{"compound": "LiCeSn2Br8", "space_group": "#10", "method": "r²SCAN+U", "me* at 5° from c [m_0]": 41, "mn* at 5° to the bc-plane normal [m_0]": 44}
{"compound": "LaIrIn5", "space_group": "#123", "method": "DFT-r2SCAN", "interband part of Im ε(ω) at a photon energy of 3 eV": 12, "interband part of Im ε(ω) at a photon energy of 5 eV": 8.5}
{"compound": "Cu2HfSe3", "space_group": "C2/m", "method": "DFT-r2SCAN", "lowest zone-center optical phonon frequency (negative if imaginary) [cm^-1]": 42.46, "average κL at 300 K [W m-1 K-1]": 1.485, "direction-averaged lattice contribution to the thermal conductivity at 300 K with every element isotopically pure [W m-1 K-1]": 1.488}
{"compound": "Sr2MoAgO6", "space_group": "#12", "method": "DFT-PBEsol", "formation energy [eV atom⁻¹]": -2.13}